First-principles data

* SnSeS (P63mc): r²SCAN+rVV10 volume of the unit cell 148.6 Å³, number of atoms in the cell 6
* Mn8O21 (#2): r²SCAN+U unit cell volume 378.5 Å³, number of atoms in the cell 29
* GaAlBP3 (#44): r²SCAN cell volume V 207.2 Å³, number of formula units Z 2, volume per atom 17.26 Å³
* hcp platinum: r²SCAN unit cell volume (2 atoms) 30.81 Å³
* B2Al4Sb3As3 (#156): optPBE-vdW conventional cell volume 278.9 Å³, number of atoms in the cell 12, volume per atom 23.24 Å³
* GeSn2N4 (#11): PBEsol unit cell volume 212.2 Å³, number of atoms in the cell 14
* CaLa2Ta2N6 (I4/mmm): r²SCAN conventional cell volume (Z = 2) 325.6 Å³
* aluminum arsenide: PBEsol unit-cell volume 183.2 Å³, number of atoms in the cell 8
* defect chalcopyrite zinc thiogallate (#82): PBEsol unit cell volume (14 atoms) 286.0 Å³
* SrMg4AsP7 (P1): r²SCAN volume of the conventional unit cell 262.2 Å³, number of formula units Z 1
* FeGaO3 (Cm): r²SCAN+U cell volume 434.4 Å³, number of atoms in the cell 40, volume per atom 10.86 Å³
* AgMg2InSe4 (#8): MACE-MPA-0 (machine-learned potential) unit cell volume (Z = 2) 449.4 Å³
* NbAsS5 (#160): r²SCAN+rVV10 conventional cell volume (hexagonal axes, 21 atoms) 428.6 Å³
* Cu2HgSnTe3S (#8): r²SCAN+rVV10 cell volume (Z = 2) 437.8 Å³, volume per atom 27.36 Å³
* MnPdNi4 (F-43m): mBEEF (remark: doubtful) volume of the unit cell 288.4 Å³, number of atoms in the cell 24, volume per atom 12.02 Å³
* Ba2AgSbO6 (#87): PBEsol+D3(BJ) unit cell volume (20 atoms) 285.4 Å³
* CrTiO3 (#2): r²SCAN+U volume of the unit cell 102.5 Å³, number of atoms in the cell 10
* ScBiGa2O6 (P-3): PBEsol cell volume V 359.8 Å³, number of atoms in the cell 30, volume per atom 11.99 Å³
* Pb2CdS2Se (#1): PBEsol (remark: doubtful: it relaxed to a cell whose proportions differ from the given one's by over 8%) conventional cell volume 153.7 Å³, number of atoms in the cell 6, volume per atom 25.62 Å³
* vanadium pentoxide (#62): r²SCAN+rVV10 unit-cell volume 346.4 Å³, number of formula units Z 4
* Rb3Mn2O4 (#5): r²SCAN+rVV10 conventional cell volume (36 atoms) 670.3 Å³
* Lu2OsPt (#225): r²SCAN unit-cell volume (16 atoms) 303.7 Å³
* GaScIn2N4 (#8): HSE06 unit-cell volume 183.0 Å³, number of atoms in the cell 16, volume per atom 11.44 Å³
* InAl3P4 (#156): PET-MAD-S 1.6 (machine-learned potential) unit cell volume 174.3 Å³, number of formula units Z 1, volume per atom 21.79 Å³
* PbBeSSe (R3m): PBEsol cell volume V (hexagonal axes) 289.4 Å³, number of formula units Z 3, volume per atom 24.12 Å³
* Co2GaGe2 (P-3m1): PBEsol cell volume (5 atoms) 66.78 Å³
* rock-salt indium arsenide (#225): r²SCAN cell volume V 183.7 Å³, number of formula units Z 4
* NaHf2N3 (#164): LDA volume of the conventional unit cell 72.90 Å³, number of atoms in the cell 6
* V2CuS4 (#44): r²SCAN+D3(BJ)-ATM unit cell volume (Z = 2) 250.2 Å³
* body-centered tetragonal carbon: PBE cell volume V (8 atoms) 48.05 Å³
* MgZn4Se2Te3 (I-4m2): PBEsol cell volume 528.5 Å³, number of formula units Z 2, volume per atom 26.42 Å³
* VNi6 (#166): r²SCAN volume of the conventional unit cell (hexagonal axes, Z = 3) 225.5 Å³